DFT results

[PBEsol + SOC] Hf4AlC2S in P-6m2: high-energy cut-off of the phonon spectrum = 79 meV
[r2SCAN] Ti4NiC2 in Cmcm: shear modulus G = 116 GPa, modulus of elasticity = 290 GPa, Poisson's ratio = 0.25, volumetric mass density = 5.26 g/cm³, bulk modulus = 195 GPa, universal anisotropy index A^U = 0.10
[r2SCAN] La3AmO7 (lanthanum americium oxide) in Cmcm: Am 5f orbital occupancy per atom = 5.8, centre of gravity of the occupied Am 5f states with respect to the top of the valence band = -1.37 eV, O 2p orbital occupancy per atom = 4.7, centre of gravity of the occupied O 2p states with respect to the top of the valence band = -2.28 eV
[HSE06] amorphous HfO2, H atom occupying an O site (remark: this method failed its lab check; a learned potential made the glass): SD of the (+1/0) level above EV over sites = 0.16 eV, SD of the (0/-1) level above EV over sites = 0.28 eV
[r2SCAN] Ba2InReO6 (barium indium rhenium oxide) in Fm-3m: average Bader volume per Ba atom = 21.7 Å3, average Bader volume per In atom = 10.8 Å3, average Bader volume per Re atom = 10.1 Å3, average Bader volume per O atom = 12.6 Å3
[PBEsol] Fe4Ni5 intermetallic in I4/mmm: electron-phonon coupling strength in the minority spin channel = 0.84, λtr (minority spin) = 0.86
[r²SCAN+rVV10] Al2P2Se6 in R3: bulk modulus B = 32 GPa
[HSE06] BeSe in P63/mmc, (10-10) surface, ending in Se over 2 Be, from the bulk band edges: surface electron affinity = 4.92 eV
[r2SCAN] Zr3NiPt2ZnIn2 in Amm2: resistivity × MFP, worst axis = 155 ×10⁻¹⁶ Ω m²
[rev-vdW-DF2] GeS in Imma, at 3 GPa: DOS near EF (about ±0.2 eV) = 0.060 states/eV per atom
[r²SCAN+rVV10] AuSeO3(001) in P-1, top layer half a layer of Au, then O, from the bulk band edges: VBM depth below vacuum = 6.85 eV
[r²SCAN+U and PBEsol+U] AgMgNiF6 (silver magnesium nickel fluoride) in C2/c: frequency of the most intense IR-active phonon = 414 cm^-1, maximum IR mode intensity = 503 km/mol, infrared intensity sum = 2288 km/mol, maximum polar LO phonon wavenumber = 546 cm^-1